{"compound": "LaAlSi₂(112̄0) surface", "space_group": "No. 164", "system": "film 4.2 angstroms in thickness", "method": "BEEF-vdW", "DOS within ~0.2 eV of EF [states/eV per atom]": 0.529}
{"compound": "Ti₃In", "space_group": "No. 223", "method": "WC", "DOS within ~0.2 eV of EF [states/eV per atom]": 1.291}
{"compound": "Nb₄AuC₂S", "space_group": "No. 187", "method": "r²SCAN+D3(BJ)", "DOS within ~0.2 eV of EF [states/eV per atom]": 0.355}
{"compound": "kotulskite (PdTe)", "space_group": "P63/mmc", "method": "BEEF-vdW", "DOS within ~0.2 eV of EF [states/eV per atom]": 0.539, "average Fermi velocity [10⁵ m/s]": 5.578, "GH [GPa]": 17.78, "VRH-averaged elastic modulus E [GPa]": 49.94, "C11 [GPa]": 114.1, "C12 [GPa]": 87.28}
{"compound": "CdHg2Mn2O5", "space_group": "R3m", "method": "SCAN+rVV10", "DOS within ~0.2 eV of EF [states/eV per atom]": 0.172, "spin polarisation in the vicinity of the Fermi level [%]": 56.86, "highest spin moment of any atom [Bohr magnetons]": 4.331}
{"compound": "Cu3InSnBi", "space_group": "R3", "system": "on the lattice of Au3InSnBi", "method": "PBEsol", "remark": "doubtful", "DOS within ~0.2 eV of EF [states/eV per atom]": 0.439}
{"compound": "Nb4VRh5", "space_group": "P4/mmm", "method": "GAM", "DOS within ~0.2 eV of EF [states/eV per atom]": 0.976}
{"compound": "Ti₃InSi₂", "space_group": "No. 123", "system": "constrained to the Ti₃InAl₂ lattice", "method": "PBEsol", "DOS within ~0.2 eV of EF [states/eV per atom]": 0.705, "polarization-averaged intraband plasma energy [eV]": 3.760, "intraband plasma energy for polarisation parallel to the basal plane [eV]": 4.242, "Drude ħω_p (c-axis component) [eV]": 2.534, "orientation-averaged ρλ product [10⁻¹⁶ Ω m²]": 13.30, "ab-plane ρ × λ [10⁻¹⁶ Ω m²]": 10.29}
{"compound": "WMo₂ReS₈", "space_group": "No. 8", "system": "free-standing 2D crystal, 1L", "method": "optB88-vdW", "DOS within ~0.2 eV of EF [states/eV per atom]": 0.378}
{"compound": "MoPd₄(101̄1) surface", "space_group": "No. 166", "system": "film 9.5 angstroms in thickness", "method": "r²SCAN+D3(BJ)-ATM", "remark": "doubtful", "DOS within ~0.2 eV of EF [states/eV per atom]": 1.242}
{"compound": "Ca₂Ir₂Al", "space_group": "No. 71", "system": "+1.5% [001] uniaxial strain", "method": "vdW-DF-C09", "DOS within ~0.2 eV of EF [states/eV per atom]": 0.458}
{"compound": "V₂Au", "space_group": "No. 12", "system": "-2.4% [001] uniaxial strain", "method": "WC", "DOS within ~0.2 eV of EF [states/eV per atom]": 1.002, "energy difference ΔE with respect to the unstrained lattice [meV per atom]": 2.762, "σ (uniaxial, tension positive) [GPa]": -2.418}
{"compound": "SrCaPd₂Al₄Si₂", "space_group": "No. 5", "system": "-1.2% (100) biaxial strain", "method": "PBEsol", "DOS within ~0.2 eV of EF [states/eV per atom]": 0.292, "average of the two in-plane principal stresses (tension taken as positive) [GPa]": -1.953}
{"compound": "IrPt", "space_group": "No. 123", "method": "N12", "DOS within ~0.2 eV of EF [states/eV per atom]": 1.473, "polarization-averaged intraband plasma energy [eV]": 8.526, "intraband plasma energy for polarisation parallel to the basal plane [eV]": 8.330, "Drude ħω_p (c-axis component) [eV]": 8.905, "orientation-averaged ρλ product [10⁻¹⁶ Ω m²]": 3.898, "ab-plane ρ × λ [10⁻¹⁶ Ω m²]": 4.131}
{"compound": "Ta₄Mo₃Ir", "space_group": "No. 47", "system": "+0.8% (001) biaxial strain", "method": "HSE06", "DOS within ~0.2 eV of EF [states/eV per atom]": 0.471, "energy difference ΔE with respect to the unstrained lattice [meV per atom]": 2.732, "average of the two in-plane principal stresses (tension taken as positive) [GPa]": 2.986}
{"compound": "CeCu2Si2", "space_group": "I4/mmm", "method": "LDA", "DOS within ~0.2 eV of EF [states/eV per atom]": 1.223}
{"compound": "Ni₇Al(100) surface", "space_group": "No. 139", "system": "film 7.0 angstroms in thickness", "method": "PBEsol", "DOS within ~0.2 eV of EF [states/eV per atom]": 1.495, "spin polarisation in the vicinity of the Fermi level [%]": -64.59, "highest spin moment of any atom [Bohr magnetons]": 0.633}
{"compound": "Mg₂Ga₂Sn₃", "space_group": "No. 2", "system": "constrained to the In₂Ga₂Sn₃ lattice", "method": "HSE06", "DOS within ~0.2 eV of EF [states/eV per atom]": 0.425}
{"compound": "Ir₈Pd", "space_group": "No. 139", "method": "MS1", "DOS within ~0.2 eV of EF [states/eV per atom]": 1.017}
{"compound": "fluorite-type cobalt disilicide", "system": "-3% [111] uniaxial strain", "method": "r²SCAN-L", "DOS within ~0.2 eV of EF [states/eV per atom]": 0.344, "average Fermi velocity [10⁵ m/s]": 7.309, "energy difference ΔE with respect to the unstrained lattice [meV per atom]": 9.735, "σ (uniaxial, tension positive) [GPa]": -7.856}
{"compound": "CaAg2Ge2", "space_group": "I4/mmm", "system": "+3% biaxial strain in the (001) plane", "method": "LDA", "DOS within ~0.2 eV of EF [states/eV per atom]": 0.306}
{"compound": "RuCo₂Ga", "space_group": "No. 225", "method": "TPSS", "DOS within ~0.2 eV of EF [states/eV per atom]": 0.599, "average Fermi velocity [10⁵ m/s]": 3.930, "spin polarisation in the vicinity of the Fermi level [%]": -18.53, "highest spin moment of any atom [Bohr magnetons]": 1.501}
{"compound": "TaW₂C₂", "space_group": "No. 194", "method": "LDA", "DOS within ~0.2 eV of EF [states/eV per atom]": 0.518}
{"compound": "RhPt2Sn2", "space_group": "P-3m1", "system": "on the lattice of RhPt2Ga2", "method": "r²SCAN+SOC", "DOS within ~0.2 eV of EF [states/eV per atom]": 0.569}
{"compound": "PdAg₅(010) surface", "space_group": "No. 65", "system": "film 12.0 angstroms in thickness", "method": "PBEsol", "DOS within ~0.2 eV of EF [states/eV per atom]": 0.297}
{"compound": "TiNb₂Zn₆(101̄0) surface", "space_group": "No. 191", "system": "film 6.3 angstroms in thickness", "method": "WC", "DOS within ~0.2 eV of EF [states/eV per atom]": 1.040}
{"compound": "InSb₂Te₄", "system": "free-standing 2D crystal", "method": "optPBE-vdW", "remark": "doubtful", "DOS within ~0.2 eV of EF [states/eV per atom]": 0.583}
{"compound": "Pd2InAl", "space_group": "Fm-3m", "method": "r2SCAN", "DOS within ~0.2 eV of EF [states/eV per atom]": 0.302, "average Fermi velocity [10⁵ m/s]": 11.35, "polarization-averaged intraband plasma energy [eV]": 8.231, "orientation-averaged ρλ product [10⁻¹⁶ Ω m²]": 8.579}
{"compound": "TiRuIr₆", "space_group": "No. 123", "method": "AM05", "DOS within ~0.2 eV of EF [states/eV per atom]": 0.819}
{"compound": "Ni3Si", "space_group": "Pm-3m", "system": "+3.6% shear strain between [110] and [001]", "method": "HSE06", "DOS within ~0.2 eV of EF [states/eV per atom]": 0.333, "average Fermi velocity [10⁵ m/s]": 1.924, "energy difference ΔE with respect to the unstrained lattice [meV per atom]": 5.907, "shearing stress [GPa]": 5.014}
{"compound": "Co₄PtNi₃", "space_group": "No. 160", "method": "PBEsol", "DOS within ~0.2 eV of EF [states/eV per atom]": 1.150, "spin polarisation in the vicinity of the Fermi level [%]": -71.82, "highest spin moment of any atom [Bohr magnetons]": 1.769}
{"compound": "Ti₄AlC₂Se", "space_group": "No. 187", "method": "r2SCAN", "DOS within ~0.2 eV of EF [states/eV per atom]": 0.246}